DFT results

compound & symmetry & theory & result & experimental value \\
\hline
AgBi$_{2}$Se$_{3}$F & #11 & r2SCAN shifted to the HSE06 gap+SOC & refractive index at 589 nm (at 17° from c) 4.40; refractive index at 589 nm (along b) 3.95; refractive index at 589 nm (at 32° from a) 4.52 & - \\
ordered ZnI$_{0.5}$Br$_{1.5}$ & #25 & r2SCAN+rVV10 shifted to the HSE06 gap & refractive index at 589 nm (along a) 1.99; refractive index at 589 nm (along b) 2.04; refractive index at 589 nm (along c) 2.02 & - \\
C12H36Cl2P4W & I-42m & r2SCAN+rVV10 shifted to the HSE06 gap & refractive index at 589 nm (across c) 1.83; refractive index at 589 nm (along c) 1.78 & - \\
LaPdBr & #164 & r2SCAN+rVV10 shifted to the HSE06 gap & refractive index at 589 nm (across c) 1.94; refractive index at 589 nm (along c) 2.30 & - \\
KHg$_{2}$PdF$_{8}$ & #2 & r2SCAN shifted to the HSE06 gap & refractive index at 589 nm (at 11° from a) 1.65; refractive index at 589 nm (at 42° from b) 1.74; refractive index at 589 nm (at 48° from b) 1.80 & - \\
Mo$_{3}$Se$_{2}$S$_{4}$ & #187 & r2SCAN+rVV10 shifted to the HSE06 gap & refractive index at 589 nm (across c) 4.87; refractive index at 589 nm (along c) 3.21 & - \\
Tl$_{3}$OsCl$_{7}$ & #8 & r2SCAN+rVV10 shifted to the HSE06 gap & refractive index at 589 nm (nearly perpendicular to the bc plane) 2.17; refractive index at 589 nm (along b) 2.19; refractive index at 589 nm (at 8° from c) 2.70 & - \\
PbMnNpO$_{5}$ & #2 & r2SCAN+U shifted to the HSE06 gap & refractive index at 589 nm (at 53° from b) 2.26; refractive index at 589 nm (at 30° from a) 2.45; refractive index at 589 nm (at 28° from c) 2.48 & - \\
CsH2AsO4 & Fdd2 & r2SCAN shifted to the HSE06 gap & refractive index at 589 nm (along a) 1.58; refractive index at 589 nm (along b) 1.61; refractive index at 589 nm (along c) 1.57 & CsH2AsO4 (I-42d): refractive index 1.57 (single crystal, at 532 nm, in the basal plane, 293 K), refractive index 1.5429 (single crystal, at 694.3 nm, along c, 298 K) \\
C$_{16}$H$_{8}$Br$_{2}$N$_{2}$ & #9 & r2SCAN+rVV10 shifted to the HSE06 gap & refractive index at 589 nm (at 43° from c) 1.57; refractive index at 589 nm (at 31° from a) 2.28; refractive index at 589 nm (along b) 2.62 & - \\
ordered Ba$_{1.5}$Ca$_{0.5}$Ge & #72 & r2SCAN shifted to the HSE06 gap & refractive index at 589 nm (along a) 4.46; refractive index at 589 nm (along b) 4.43; refractive index at 589 nm (along c) 4.04 & - \\
Ba(PF$_{6}$)Cl & #160 & r2SCAN shifted to the HSE06 gap & refractive index at 589 nm (across c) 1.49; refractive index at 589 nm (along c) 1.45 & - \\
Na3Cr2H9 & P-3m1 & r2SCAN shifted to the HSE06 gap & refractive index at 589 nm (across c) 1.87; refractive index at 589 nm (along c) 1.84 & - \\
K3AcU2O9 & P-3m1 & r2SCAN shifted to the HSE06 gap+SOC & refractive index at 589 nm (across c) 1.99; refractive index at 589 nm (along c) 2.00 & - \\
LaP$_{7}$ & #14 & r2SCAN shifted to the HSE06 gap & refractive index at 589 nm (at 21° from a) 3.86; refractive index at 589 nm (at 19° from c) 4.22; refractive index at 589 nm (along b) 4.25 & - \\
In$_{2}$CrSnBr$_{6}$ & #2 & r2SCAN+U+rVV10 shifted to the HSE06 gap & refractive index at 589 nm (at 33° from a) 2.28; refractive index at 589 nm (at 23° from c) 2.35; refractive index at 589 nm (at 9° from b) 2.39 & - \\
NaLuPo2 & R-3m & r2SCAN+rVV10 shifted to the HSE06 gap & refractive index at 589 nm (across c) 3.77; refractive index at 589 nm (along c) 3.11 & - \\
KBaUS$_{4}$ & #107 & r2SCAN+rVV10 shifted to the HSE06 gap & refractive index at 589 nm (across c) 2.55; refractive index at 589 nm (along c) 2.57 & - \\
C$_{6}$H$_{4}$O$_{2}$N$_{2}$ & #2 & r2SCAN+rVV10 shifted to the HSE06 gap & refractive index at 589 nm (at 26° from b) 1.49; refractive index at 589 nm (at 40° from a) 2.18; refractive index at 589 nm (at 51° from a) 2.57 & - \\
Ag$_{2}$SiTe$_{3}$ & #36 & r2SCAN+rVV10 shifted to the HSE06 gap & refractive index at 589 nm (along a) 3.57; refractive index at 589 nm (along b) 3.51; refractive index at 589 nm (along c) 2.90 & - \\
C18H14F4N2O2 & P-1 & r2SCAN+rVV10 shifted to the HSE06 gap & refractive index at 589 nm (at 60° from b) 1.51; refractive index at 589 nm (at 31° from a) 1.88; refractive index at 589 nm (at 36° from b) 1.95 & - \\
BaBiIO$_{6}$ & #149 & r2SCAN shifted to the HSE06 gap+SOC & refractive index at 589 nm (across c) 2.09; refractive index at 589 nm (along c) 1.92 & - \\
Ba$_{2}$HgSb$_{2}$ & #36 & r2SCAN shifted to the HSE06 gap+SOC & refractive index at 589 nm (along a) 4.50; refractive index at 589 nm (along b) 4.00; refractive index at 589 nm (along c) 4.21 & - \\
Ba$_{2}$FeO$_{3}$F & #129 & r2SCAN+U shifted to the HSE06 gap & refractive index at 589 nm (across c) 2.03; refractive index at 589 nm (along c) 1.97 & - \\
CoMnO$_{4}$ & #15 & r2SCAN+U shifted to the HSE06 gap & refractive index at 589 nm (at 65° from c) 2.82; refractive index at 589 nm (along b) 2.91; refractive index at 589 nm (at 21° from a) 2.96 & - \\
K3Tl(SeO4)2 & P-3m1 & r2SCAN shifted to the HSE06 gap & refractive index at 589 nm (across c) 1.73; refractive index at 589 nm (along c) 1.77 & - \\
LaAlO$_{3}$ & #2 & r2SCAN shifted to the HSE06 gap & refractive index at 589 nm (at 41° from a) 1.85; refractive index at 589 nm (at 38° from b) 1.87; refractive index at 589 nm (at 45° from c) 1.89 & - \\
KOsBr6 & R-3m & r2SCAN+rVV10 shifted to the HSE06 gap & refractive index at 589 nm (across c) 2.41; refractive index at 589 nm (along c) 2.83 & - \\
Fr$_{2}$KI$_{3}$ & #164 & r2SCAN shifted to the HSE06 gap+SOC & refractive index at 589 nm (across c) 1.77; refractive index at 589 nm (along c) 1.78 & - \\
YAt$_{2}$Br & #12 & r2SCAN shifted to the HSE06 gap+SOC & refractive index at 589 nm (at 42° from c) 2.21; refractive index at 589 nm (along b) 2.25; refractive index at 589 nm (at 23° from a) 2.38 & - \\
MgCr2(PO4)2 & P-1 & r2SCAN+U shifted to the HSE06 gap & refractive index at 589 nm (at 44° from b) 1.69; refractive index at 589 nm (at 20° from a) 1.71; refractive index at 589 nm (at 34° from c) 1.73 & - \\
C8H14O4 & P21/c & r2SCAN+rVV10 shifted to the HSE06 gap & refractive index at 589 nm (at 43° from c) 1.47; refractive index at 589 nm (at 44° from a) 1.57; refractive index at 589 nm (along b) 1.60 & - \\